First-principles data

I41/amd CaCrO4(100) on R-3m GaGeTe(0001) / r2SCAN+rVV10 with HSE06 band edges / valence offset (film less substrate) -3.52 eV / conduction offset (film less substrate) -0.77 eV